{"compound": "PtAu4", "space_group": "I4/m", "method": "r²SCAN", "ħω_p (intraband, unscreened) [eV]": 7.36, "minimum unscreened plasma energy over polarizations [eV]": 7.27, "lowest plasmon energy [eV]": 23.73, "localized surface plasmon resonance quality factor −ε_1/ε_2 at 633 nm": 0.33, "percentage of solar radiation absorbed by an opaque slab [%]": 32, "light transmittance τ_v of a 10 nm layer [%]": 30}